Simulation summary

orthorhombic sodium trithiophosphate (Cmc21), temperature: 300 K / r2SCAN meta-GGA / cubic forces at classical thermal displacements percent of harmonic 19
tetragonal CaMg6ZnO8 (P4/mmm), temperature: 300 K / r2SCAN meta-GGA / cubic forces at classical thermal displacements percent of harmonic 13 / four phonon percent of heat carrying phonons scattering 9
A15 V3Co, temperature: 600 K / r2SCAN meta-GGA / cubic forces at classical thermal displacements percent of harmonic 13 / four phonon percent of heat carrying phonons scattering 19 / tunnelling percent of conductivity 2
orthorhombic CaB5O7F3 (Cmc21), temperature: 600 K / r2SCAN meta-GGA / cubic forces at classical thermal displacements percent of harmonic 16
trigonal K2Al2Sb2O7 (P-3m1), temperature: 300 K / r2SCAN meta-GGA / cubic forces at classical thermal displacements percent of harmonic 18
rhombohedral NiTi4(PO4)6 (R-3), temperature: 600 K / r2SCAN+U / cubic forces at classical thermal displacements percent of harmonic 18 / four phonon percent of heat carrying phonons scattering 30 / tunnelling percent of conductivity 54
tetragonal Ca3Ga2Sn2SiO12 (I41/acd), temperature: 600 K / r2SCAN meta-GGA / cubic forces at classical thermal displacements percent of harmonic 20 / four phonon percent of heat carrying phonons scattering 9 / tunnelling percent of conductivity 28
rhombohedral Rb3Sc3ThTe8 (R-3m), temperature: 300 K / r2SCAN+rVV10 / cubic forces at classical thermal displacements percent of harmonic 21 / four phonon percent of heat carrying phonons scattering 8 / tunnelling percent of conductivity 11